First-principles data

r²SCAN predicts that CaSi2 (calcium disilicide) (P4332) has an E_above_hull of 51 meV per atom, a cohesive energy Ec of 4.19 eV/atom, a density of states at the Fermi energy of 0.26 per eV per atom, a bare Sommerfeld coefficient of 1.83 mJ/(mol K²) and a crystal density of 2.49 g/cc. Experimentally, CaSi2 (R-3m) has a density of 2.5 g/cm³ (298 K). r2SCAN+rVV10 predicts that BrPd (R-3m) has an E_above_hull of 33 meV per atom, a cohesive energy Ec of 3.23 eV/atom, a density of states at the Fermi energy of 0.43 per eV per atom, a bare Sommerfeld coefficient of 2.04 mJ/(mol K²) and a crystal density of 7.06 g/cc. r²SCAN gives Cr5MoSi2 (P-4m2) an E_above_hull of 43 meV per atom, a cohesive energy Ec of 4.21 eV/atom, a density of states at the Fermi energy of 0.58 per eV per atom, a bare Sommerfeld coefficient of 10.88 mJ/(mol K²) and a crystal density of 7.03 g/cc. r2SCAN+rVV10 predicts that CsPdTe (C2/m) has a heat capacity at 50 K and constant volume of 46.8 J/(mol K), a heat capacity at 100 K and constant volume of 63.3 J/(mol K), a heat capacity at 200 K and constant volume of 71.4 J/(mol K), a heat capacity at 298 K and constant volume of 73.2 J/(mol K), a heat capacity at 600 K and constant volume of 74.4 J/(mol K) and a heat capacity at 1000 K and constant volume of 74.7 J/(mol K). r2SCAN+rVV10 predicts that AlP3Sr3 (Cmce) has a phonon entropy at 50 K of 23.8 J/(mol K), a phonon entropy at 100 K of 76.3 J/(mol K), a phonon entropy at 200 K of 164.5 J/(mol K), a phonon entropy at 298 K of 226.1 J/(mol K), a phonon entropy at 600 K of 342.3 J/(mol K) and a phonon entropy at 1000 K of 430.5 J/(mol K). r²SCAN gives HoRh4B4 (P42/nmc) an E_above_hull of 16 meV per atom, a density of states at the Fermi energy of 0.46 per eV per atom, a bare Sommerfeld coefficient of 9.81 mJ/(mol K²) and a crystal density of 9.91 g/cc. r²SCAN predicts that Ba2SrNb5O15 (P4/mbm) has an E_above_hull of 0.0 meV per atom, a cohesive energy Ec of 6.64 eV/atom, a density of states at the Fermi energy of 0.11 per eV per atom, a bare Sommerfeld coefficient of 6.2 mJ/(mol K²) and a crystal density of 5.63 g/cc. r²SCAN gives Au4CaSrZn2 (R-3m) an E_above_hull of 46 meV per atom, a cohesive energy Ec of 3.16 eV/atom, a density of states at the Fermi energy of 0.40 per eV per atom, a bare Sommerfeld coefficient of 7.52 mJ/(mol K²), a crystal density of 9.73 g/cc and a formation enthalpy with spin-orbit coupling of -0.604 eV/atom. r2SCAN+rVV10, harmonic, at constant volume gives CoSn3F3 (Im-3) (element: Sn) an isochoric heat capacity at 298 K from r2SCAN harmonic lattice dynamics of 162.4 J/(mol K). PBEsol+DMFT predicts that Ti6N (P-31m) has an electronic specific heat coefficient of 19.327 mJ/(mol K²). r²SCAN predicts that Cu6PdSiSr2 (R-3m) has an E_above_hull of 94 meV per atom, a cohesive energy Ec of 3.75 eV/atom, a density of states at the Fermi energy of 0.36 per eV per atom, a bare Sommerfeld coefficient of 8.4 mJ/(mol K²) and a crystal density of 6.18 g/cc. r²SCAN gives Pd2In(s) a relative formation volume of -11.7 %, a ΔHf of -166.8 kJ/mol and an E_hull (compound itself excluded from the hull) of -3.9 kJ/mol.